Simulation summary

compound; theory; remark; result
film of ZnGeO₃(0001) on cubic CdS(111)A; r2SCAN+rVV10 with HSE06 band edges; -; "ΔEv (ZnGeO₃ relative to CdS) -1.29 eV; ΔEc (ZnGeO₃ relative to CdS) 1.06 eV"
Pca21 ZrO2(110) on Cmcm Gd3NbO7(100), fit 2; r2SCAN+rVV10 with HSE06 band edges; 4f levels left out; "ΔEv (ZrO₂ relative to Gd₃NbO₇) -0.711 eV; ΔEc (ZrO₂ relative to Gd₃NbO₇) 0.531 eV"